Calculated properties

| crystal | space group | method | result |
|---|---|---|---|
| tetragonal MgCd2ZnSe4 | I-4, no. 82 | DFT (r2SCAN) | unit cell volume (16 atoms) 424.3 Å³ |
| LaAcF6 | Pmma | r2SCAN+rVV10 | unit cell volume (16 atoms) 228.5 Å³; volume per atom 14.28 Å³ |
| SnGe2Se2Te | P-3m1 | SevenNet-l3i5 (machine-learned potential) | unit cell volume 155.8 Å³; number of atoms in the cell 6 |
| Nb3CoSb | P21/m | DFT (r2SCAN) | unit cell volume (Z = 2) 178.2 Å³ |
| orthorhombic Ba4TiRuO8 | Cmmm, no. 65 | MACE-MPA-0 (machine-learned potential) | unit cell volume (28 atoms) 445.1 Å³ |
| monoclinic HgZn2O3 | Pc, no. 7 | r2SCAN+rVV10 | unit cell volume 930.2 Å³; number of atoms in the cell 72 |
| rhombohedral MoSeTe | R3m, no. 160 | optB86b-vdW | unit cell volume (hexagonal axes) 204.7 Å³; number of atoms in the cell 9 |
| tetragonal MoCrNi2 | I4/mmm, no. 139 | DFT (r2SCAN) | unit cell volume (Z = 2) 97.68 Å³ |
| Ga2Al2BAs5 | R3m | hybrid DFT (HSE06) | unit cell volume (hexagonal axes, 30 atoms) 630.8 Å³ |
| orthorhombic Sc5Bi2As | Pnma, no. 62 | DFT (r2SCAN) | unit cell volume (Z = 4) 733.8 Å³ |
| tetragonal PbW2O7 | I4/mmm, no. 139 | DFT (r2SCAN) | unit cell volume 257.0 Å³; number of formula units Z 2 |
| Cu2Sn2PBi3 | C2 | DFT-PBEsol | unit cell volume (Z = 2) 449.6 Å³ |